Computed values

tetragonal ScPO$_4$(100) on top of rhombohedral GeTe(11$\bar{2}$0) by r2SCAN+rVV10 => work of separation W$_{sep}$ 0.565 J m-2, shortest interatomic distance across the interface 2.16 Å, interface dipole 0.0366 eV
Mo(110) bonded to HfN(001) by r2SCAN+rVV10 => work of separation W$_{sep}$ 3.69 J m-2, interfacial work of adhesion (bounded above by 2γ of the metal) 3.69 J m-2, Young contact angle θ$_Y$ 84.6 deg, interface distance d$_{int}$ 2.32 Å
monoclinic ZnSiO$_3$(110) on top of hexagonal ZnO(10$\bar{1}$0) by r2SCAN+rVV10 => work of separation W$_{sep}$ 1.22 J m-2, shortest interatomic distance across the interface 1.91 Å, interface dipole 0.559 eV
R3m BaTiO3(11-20) on Cc BiScO3(010) by r2SCAN+rVV10 => work of separation W$_{sep}$ 1.96 J m-2, shortest interatomic distance across the interface 1.94 Å
hexagonal AlN(0001)A on top of hexagonal MoS$_2$(0001) by r2SCAN+rVV10 => work of separation W$_{sep}$ 0.79 J m-2, shortest interatomic distance across the interface 2.53 Å, interface dipole 0.00 eV
cubic CaO(100) on top of cubic Sc$_2$O$_3$(100) by r2SCAN+rVV10 => work of separation W$_{sep}$ 1.36 J m-2, shortest interatomic distance across the interface 1.98 Å, interface dipole -0.12 eV
I4/mmm BaO2(001) on Pnma NaMgF3(010) by r2SCAN+rVV10 => work of separation W$_{sep}$ 1.08 J m-2, shortest interatomic distance across the interface 2.06 Å, interface dipole -0.63 eV
trigonal Co$_2$AlSi$_2$(0001) on top of hexagonal Zn(0001) by r2SCAN+rVV10 => work of separation W$_{sep}$ 1.52 J m-2, shortest interatomic distance across the interface 2.46 Å, work function of the film minus that of the substrate 0.90 eV
P-3m1 Ba5Ta4O15(0001) on Fd-3m MgRh2O4(111) by r2SCAN+rVV10 => work of separation W$_{sep}$ 2.07 J m-2, shortest interatomic distance across the interface 2.00 Å, interface dipole -0.92 eV
CuAu(101) bonded to YF$_3$(010) by r2SCAN+rVV10 (remark: this method failed a lab check: a work of adhesion's change between two substrates) => work of separation W$_{sep}$ 0.42 J m-2, interfacial work of adhesion (bounded above by 2γ of the metal) 0.42 J m-2, Young contact angle θ$_Y$ 134 deg
Pb(111) bonded to Ta$_2$C(01$\bar{1}$1) by r2SCAN+rVV10 => work of separation W$_{sep}$ 1.73 J m-2, interfacial work of adhesion (bounded above by 2γ of the metal) 0.93 J m-2, Young contact angle θ$_Y$ 0 deg, interface distance d$_{int}$ 2.47 Å
CsCl-type HoRh(110) on top of cubic RuSi(110) by r2SCAN+rVV10 (remark: this method failed a lab check: work of separation) => work of separation W$_{sep}$ 3.74 J m-2
orthorhombic PtSi(100) on top of rhombohedral Ca$_2$Pt$_3$O$_8$(0001) by r2SCAN+rVV10 (remark: this method failed a lab check: work of separation) => work of separation W$_{sep}$ 2.41 J m-2
hexagonal NbN(10$\bar{1}$0) on top of trirutile-type MgTa$_2$O$_6$(100) by r2SCAN+rVV10 (remark: this method failed a lab check: work of separation) => work of separation W$_{sep}$ 0.71 J m-2
rutile-type CoF$_2$(100) on top of tetragonal TeO$_2$(100) by r2SCAN+rVV10 => work of separation W$_{sep}$ 0.31 J m-2, shortest interatomic distance across the interface 2.11 Å, interface dipole 1.23 eV
rhombohedral RbSmS$_2$(10$\bar{1}$4) on top of trigonal Te(10$\bar{1}$0) by r2SCAN+rVV10 => work of separation W$_{sep}$ 0.36 J m-2, shortest interatomic distance across the interface 3.09 Å, interface dipole -0.65 eV
hexagonal V$_2$AlC(0001) on top of tetragonal TaO$_2$(100) by r2SCAN+rVV10 => work of separation W$_{sep}$ 3.93 J m-2, shortest interatomic distance across the interface 2.06 Å, work function of the film minus that of the substrate 0.61 eV
trigonal AgScSe$_2$(0001) on top of cubic GaAs(111)B by r2SCAN+rVV10 => work of separation W$_{sep}$ 1.02 J m-2, shortest interatomic distance across the interface 2.46 Å, interface dipole -1.88 eV
rhombohedral NaHoS$_2$(10$\bar{1}$4) on top of half-Heusler YPtSb(110) by r2SCAN+rVV10 => work of separation W$_{sep}$ 0.87 J m-2, shortest interatomic distance across the interface 2.54 Å, interface dipole -0.55 eV
SiO$_2$(101) (P4$_1$2$_1$2) on top of hexagonal perovskite Ba$_5$Ta$_4$O$_{15}$(0001) by r2SCAN+rVV10 => work of separation W$_{sep}$ 0.39 J m-2, shortest interatomic distance across the interface 2.51 Å, interface dipole 2.08 eV
F-43m AlAs(110) on I-42d CuAlSe2(110) by r2SCAN+rVV10 => work of separation W$_{sep}$ 1.52 J m-2, shortest interatomic distance across the interface 2.33 Å, interface dipole -0.0816 eV
Ag(111) bonded to WO$_2$(111) by r2SCAN+rVV10 => work of separation W$_{sep}$ 1.24 J m-2, interfacial work of adhesion (bounded above by 2γ of the metal) 1.24 J m-2, Young contact angle θ$_Y$ 90 deg, interface distance d$_{int}$ 2.19 Å
P63/mmc Zn(0001) on P-4m2 InGaSb2(100) [zincblende (110)] by r2SCAN+rVV10 (remark: this method failed a lab check: work of separation) => work of separation W$_{sep}$ 0.68 J m-2
Cu(111) bonded to Si-terminated Ti$_3$SiC$_2$(0001) by r2SCAN+rVV10 => work of separation W$_{sep}$ 3.37 J m-2, interfacial work of adhesion (bounded above by 2γ of the metal) 3.37 J m-2, Young contact angle θ$_Y$ 35.0 deg, interface distance d$_{int}$ 1.93 Å